Computed values

r2SCAN predicts that Fe4Zn (space group Fmmm) has a stiffness matrix element C11 of 181 GPa, a stiffness matrix element C12 of 135 GPa, a stiffness matrix element C13 of 134 GPa, a stiffness matrix element C22 of 255 GPa, a stiffness matrix element C23 of 65.9 GPa and a stiffness matrix element C33 of 261 GPa.

r2SCAN gives V3Pd7 (space group C2/m) a stiffness matrix element C44 of 107 GPa, a stiffness matrix element C55 of 60.7 GPa, a stiffness matrix element C66 of 104 GPa, a stiffness matrix element C15 of 21.7 GPa, a stiffness matrix element C25 of 0.6 GPa and a stiffness matrix element C35 of -15.5 GPa.

r2SCAN predicts that silver bismuth sulfide (space group R-3m) has a stiffness matrix element C11 of 109 GPa, a stiffness matrix element C12 of 55.8 GPa, a stiffness matrix element C13 of 51.7 GPa, a stiffness matrix element C33 of 81.3 GPa, a stiffness matrix element C44 of 12.3 GPa and a stiffness matrix element C14 of -1.1 GPa.

r2SCAN+U gives Li2NiO3 (space group C2/m) a stiffness matrix element C44 of 64.1 GPa, a stiffness matrix element C55 of 70.8 GPa, a stiffness matrix element C66 of 115 GPa, a stiffness matrix element C15 of 3.4 GPa, a stiffness matrix element C25 of -0.7 GPa and a stiffness matrix element C35 of 1.2 GPa.

r2SCAN+rVV10 gives Y8GaTe4S3 (space group R-3m) a stiffness matrix element C11 of 133 GPa, a stiffness matrix element C12 of 36.6 GPa, a stiffness matrix element C13 of 53.0 GPa, a stiffness matrix element C33 of 125 GPa, a stiffness matrix element C44 of 61.8 GPa and a stiffness matrix element C14 of -22.9 GPa.

r2SCAN predicts that HfZrTiNi2Pd2As4 (space group Pm) has a stiffness matrix element C46 of 4.0 GPa.

r2SCAN+U gives Tl3WF7 (space group R3m) a stiffness matrix element C11 of 51.6 GPa, a stiffness matrix element C12 of 25.5 GPa, a stiffness matrix element C13 of 18.4 GPa, a stiffness matrix element C33 of 60.2 GPa, a stiffness matrix element C44 of 4.0 GPa and a stiffness matrix element C14 of 2.6 GPa.

r2SCAN predicts that Ru2Al (space group Cmcm) has a stiffness matrix element C11 of 406 GPa, a stiffness matrix element C12 of 187 GPa, a stiffness matrix element C13 of 175 GPa, a stiffness matrix element C22 of 454 GPa, a stiffness matrix element C23 of 116 GPa and a stiffness matrix element C33 of 475 GPa.